## Ba2ZrTiO6 (P4mm)
GGA-PBEsol results
unit cell volume: 137.4 Å³
number of atoms in the cell: 10

## Li3Au (Fm-3m)
rMS-RPBEl results
conventional cell volume (Z = 4): 253.2 Å³

## hexagonal Ge (P63/mmc, No. 194)
GGA-PBEsol results
cell volume V: 73.97 Å³
number of atoms in the cell: 4

## cubic Li2Pd3B (lithium palladium boride) (P4332, No. 212)
PBE0 results
volume of the conventional unit cell (24 atoms): 310.8 Å³

## CuPb2Bi2 (P4bm)
r²SCAN results
volume of the unit cell (10 atoms): 278.1 Å³
volume per atom: 27.81 Å³

## orthorhombic Ho-Au compound HoAu3 (Pmmn, No. 59)
r²SCAN results
unit cell volume (Z = 2): 156.1 Å³
volume per atom: 19.51 Å³

## cubic WSi15C16 (I-43m, No. 217)
r2SCANh results
conventional cell volume (Z = 2): 673.9 Å³

## tetragonal Mo-Ir-Cu compound MoIr2Cu (I4/mmm, No. 139)
optB86b-vdW results
cell volume (Z = 2): 112.1 Å³
volume per atom: 14.01 Å³